Simulation summary

In₅Te₃ (No. 63) was studied in r2SCAN+rVV10, where its energy above the convex hull equals 114 meV atom⁻¹, its cohesive energy per atom equals 2.81 eV per atom, its density of states at the Fermi energy equals 0.32 per eV per atom, its γ_band equals 6.00 mJ/(mol K²), its D_calc equals 6.71 g/cm^3 and its DFT+SOC formation energy equals -0.210 eV per atom.
Ba₂SbO₂Se₂ (No. 139) was studied in r2SCAN, where its energy above the convex hull equals 129 meV atom⁻¹, its cohesive energy per atom equals 4.41 eV per atom, its density of states at the Fermi energy equals 0.16 per eV per atom, its γ_band equals 2.59 mJ/(mol K²), its D_calc equals 5.99 g/cm^3 and its DFT+SOC formation energy equals -1.927 eV per atom.
Within r2SCAN, Ru₂YCaSi₂ (No. 99) is found to have an energy above the convex hull of 23 meV atom⁻¹, a cohesive energy per atom of 5.47 eV per atom, a density of states at the Fermi energy of 0.53 per eV per atom, a γ_band of 7.44 mJ/(mol K²) and a D_calc of 5.49 g/cm^3.
Within PBEsol+DMFT, PdFe₄Sc₅ (No. 123) is found to have a Sommerfeld parameter γ of 108.7 mJ/(mol K²).
LiRuNiGa (F-43m) was studied in PBEsol+DMFT, where its Sommerfeld parameter γ equals 8.920 mJ/(mol K²).
amorphous La76Sc24 oxide was studied in r2SCAN+rVV10 (remark: a learned potential made the glass), where its vibrational entropy at 300 K equals 3.01 k_B per atom and its ZPE equals 51.8 meV atom⁻¹.
Within r2SCAN, Mo₄VTi (No. 123) is found to have an energy above the convex hull of 11 meV atom⁻¹, a cohesive energy per atom of 5.44 eV per atom, a density of states at the Fermi energy of 0.63 per eV per atom, a γ_band of 8.88 mJ/(mol K²) and a D_calc of 8.79 g/cm^3.
Zr8Co2IrCu (C222) was studied in r2SCAN, where its energy above the convex hull equals 48 meV atom⁻¹, its cohesive energy per atom equals 5.78 eV per atom, its density of states at the Fermi energy equals 1.01 per eV per atom, its γ_band equals 28.7 mJ/(mol K²), its D_calc equals 7.97 g/cm^3 and its DFT+SOC formation energy equals -0.283 eV per atom.
Heusler Pd₂LiGe was studied in PBEsol, where its min. optical phonon freq. at Γ (imag. as negative) equals 130.1 cm^-1, its average linear thermal expansion coefficient at 300 K equals 15.18 ppm/K, its overall Grueneisen parameter (T = 300 K) equals 2.279, its isobaric heat capacity at 300 K equals 94.80 J/(mol K) and its 298.15 K entropy equals 132.84 J/(mol K).
Within r2SCAN, Pt₆NiMo (No. 123) is found to have an energy above the convex hull of 13 meV atom⁻¹, a cohesive energy per atom of 5.75 eV per atom, a density of states at the Fermi energy of 0.90 per eV per atom, a γ_band of 16.88 mJ/(mol K²), a D_calc of 18.61 g/cm^3 and a DFT+SOC formation energy of -0.194 eV per atom.
Within r2SCAN, PtIn2 with Ag on 1 of 7 Pt sites and Bi on 7 of 14 In sites (remark: it fails the test of stability) is found to have a ΔV/V on formation from the elements of -6.36 %, a formation energy relative to the pure elements of -0.3227 eV/atom and an energy above competing phases of 0.0799 eV/atom.
Ti₆SiBi₂ (No. 189) was studied in r2SCAN, where its energy above the convex hull equals 0.0 meV atom⁻¹, its cohesive energy per atom equals 4.57 eV per atom, its density of states at the Fermi energy equals 0.64 per eV per atom, its γ_band equals 13.59 mJ/(mol K²), its D_calc equals 7.26 g/cm^3 and its DFT+SOC formation energy equals -0.398 eV per atom.
Within r2SCAN, La2ZnSn (Fm-3m) is found to have an energy above the convex hull of 101 meV atom⁻¹, a cohesive energy per atom of 3.75 eV per atom, a density of states at the Fermi energy of 0.62 per eV per atom, a γ_band of 5.84 mJ/(mol K²), a D_calc of 6.63 g/cm^3 and a DFT+SOC formation energy of -0.599 eV per atom.
Al₈Pd₂Sr (No. 12) was studied in r2SCAN, where its energy above the convex hull equals 0.0 meV atom⁻¹, its cohesive energy per atom equals 4.02 eV per atom, its density of states at the Fermi energy equals 0.26 per eV per atom, its γ_band equals 6.7 mJ/(mol K²) and its D_calc equals 4.31 g/cm^3.
defect chalcopyrite cadmium indium telluride (CdIn2Te4) was studied in r2SCAN+rVV10, where its vibrational entropy S_vib at T = 50 K equals 69.3 J/(mol K), its vibrational entropy S_vib at T = 100 K equals 150.5 J/(mol K), its vibrational entropy S_vib at T = 200 K equals 258.3 J/(mol K), its vibrational entropy S_vib at T = 298 K equals 324.8 J/(mol K), its vibrational entropy S_vib at T = 600 K equals 445.2 J/(mol K) and its vibrational entropy S_vib at T = 1000 K equals 534.1 J/(mol K).
TiVAl2 (P4/mmm) was studied in r2SCAN, where its energy above the convex hull equals 17 meV atom⁻¹, its cohesive energy per atom equals 4.52 eV per atom, its density of states at the Fermi energy equals 0.46 per eV per atom, its γ_band equals 4.32 mJ/(mol K²) and its D_calc equals 4.13 g/cm^3.
Within r2SCAN, NiCo₄Zr₅ (No. 123) is found to have an energy above the convex hull of 32 meV atom⁻¹, a cohesive energy per atom of 5.51 eV per atom, a density of states at the Fermi energy of 0.73 per eV per atom, a γ_band of 17.2 mJ/(mol K²) and a D_calc of 7.56 g/cm^3.
C₃H₄LiN₇O (No. 2) was studied in r2SCAN+rVV10, where its isochoric heat capacity C_V at T = 50 K equals 32 J/(mol K), its isochoric heat capacity C_V at T = 100 K equals 70 J/(mol K), its isochoric heat capacity C_V at T = 200 K equals 122 J/(mol K), its isochoric heat capacity C_V at T = 298 K equals 166 J/(mol K), its isochoric heat capacity C_V at T = 600 K equals 269 J/(mol K) and its isochoric heat capacity C_V at T = 1000 K equals 330 J/(mol K).
Within PBEsol+DMFT, ZrFe6Ge4Si2 (P6/mmm) is found to have a Sommerfeld parameter γ of 167.7 mJ/(mol K²).
Within r2SCAN, Pd₂Ca₃Si₂ (No. 57) is found to have an energy above the convex hull of 0.0 meV atom⁻¹, a cohesive energy per atom of 4.19 eV per atom, a density of states at the Fermi energy of 0.30 per eV per atom, a γ_band of 5.04 mJ/(mol K²) and a D_calc of 4.28 g/cm^3.
Within r2SCAN, Ni₂BaS₄ (No. 11) is found to have a vibrational entropy S_vib at T = 50 K of 19.6 J/(mol K), a vibrational entropy S_vib at T = 100 K of 61.6 J/(mol K), a vibrational entropy S_vib at T = 200 K of 140.0 J/(mol K), a vibrational entropy S_vib at T = 298 K of 198.1 J/(mol K), a vibrational entropy S_vib at T = 600 K of 312.9 J/(mol K) and a vibrational entropy S_vib at T = 1000 K of 400.4 J/(mol K).
Within r2SCAN, HfMo2Mn9 (Cm) is found to have an energy above the convex hull of 170 meV atom⁻¹, a cohesive energy per atom of 3.77 eV per atom, a density of states at the Fermi energy of 0.70 per eV per atom, a γ_band of 19.8 mJ/(mol K²), a D_calc of 8.56 g/cm^3 and a DFT+SOC formation energy of 0.121 eV per atom.
Within r2SCAN, Sr2Ni4GeSi (P-3m1) is found to have an energy above the convex hull of 11 meV atom⁻¹, a cohesive energy per atom of 4.29 eV per atom, a density of states at the Fermi energy of 0.54 per eV per atom, a γ_band of 10.16 mJ/(mol K²) and a D_calc of 5.68 g/cm^3.
La₆CP₂S₃ (No. 12) was studied in r2SCAN+rVV10, where its energy above the convex hull equals 34 meV atom⁻¹, its cohesive energy per atom equals 6.02 eV per atom, its density of states at the Fermi energy equals 0.31 per eV per atom, its γ_band equals 8.9 mJ/(mol K²) and its D_calc equals 5.44 g/cm^3.
ZnIrMnTi (No. 216) was studied in r2SCAN, where its energy above the convex hull equals 29 meV atom⁻¹, its cohesive energy per atom equals 4.64 eV per atom, its density of states at the Fermi energy equals 0.59 per eV per atom, its γ_band equals 5.52 mJ/(mol K²), its D_calc equals 10.43 g/cm^3 and its DFT+SOC formation energy equals -0.512 eV per atom.
LaHSiO₃ (No. 190) was studied in r2SCAN, harmonic, where its edge wavenumber ratio ν_high/ν_low for the first gap in the r2SCAN lattice vibration spectrum (1 in the absence of a gap) equals 1.05, its zero-point energy (r2SCAN) equals 96.5 meV atom⁻¹ and its vibrational entropy S_vib at 298 K (r2SCAN) equals 99.6 J/(mol K).
Within r2SCAN, InPd₂Ti₂Sb (No. 122) is found to have an isochoric heat capacity C_V at T = 50 K of 39.0 J/(mol K), an isochoric heat capacity C_V at T = 100 K of 94.2 J/(mol K), an isochoric heat capacity C_V at T = 200 K of 131.4 J/(mol K), an isochoric heat capacity C_V at T = 298 K of 141.0 J/(mol K), an isochoric heat capacity C_V at T = 600 K of 147.6 J/(mol K) and an isochoric heat capacity C_V at T = 1000 K of 148.8 J/(mol K).
Within PBEsol+DMFT, Ru₃FeSc₂C₂P₂ (No. 8) ((100) biaxial strain, ε = -0.8%) is found to have a Sommerfeld parameter γ of 10.50 mJ/(mol K²).
alpha-magnesium dihydride (MgH2) (No. 136) was studied in PET-OMAD-S (machine-learned potential), where its 298.15 K entropy equals 32.61 J/(mol K). As measured, MgH2 (P42/mnm) has a standard entropy of 31.1 J/(mol K) (single crystal, 298 K).
Within r2SCAN, ZnAuRhHf (No. 119) is found to have an energy above the convex hull of 75 meV atom⁻¹, a cohesive energy per atom of 4.79 eV per atom, a density of states at the Fermi energy of 0.12 per eV per atom, a γ_band of 1.12 mJ/(mol K²), a D_calc of 14.08 g/cm^3 and a DFT+SOC formation energy of -0.634 eV per atom.
Within r2SCAN, CoSc₃Ge₂ (No. 62) is found to have an energy above the convex hull of 44 meV atom⁻¹, a cohesive energy per atom of 4.84 eV per atom, a density of states at the Fermi energy of 0.43 per eV per atom, a γ_band of 6.12 mJ/(mol K²) and a D_calc of 5.12 g/cm^3.
Within r2SCAN+rVV10, YLa₄Te₇ (No. 8) is found to have an energy above the convex hull of 31 meV atom⁻¹, a cohesive energy per atom of 5.04 eV per atom, a density of states at the Fermi energy of 0.17 per eV per atom, a γ_band of 4.7 mJ/(mol K²), a D_calc of 6.01 g/cm^3 and a DFT+SOC formation energy of -1.803 eV per atom.